Calculated properties

## NbPt7 [P-1]
PBEsol+DMFT results
Sommerfeld coefficient γ: 13.808 mJ/(mol K²)